First-principles data

| Compound | Symmetry | Theory | Upper-to-lower edge frequency ratio of the lowest phonon band gap (machine-learning potential, 1 if no gap) | Zero-point energy from a machine-learned potential [meV/atom] | Vibrational contribution to the entropy at T = 298 K (ML potential) [J/(mol K)] |
|---|---|---|---|---|---|
| GaO | P21/m | a learned potential, harmonic, on a structure that the potential relaxed and DFT didn't | 1.02 | 62.2 | 45.2 |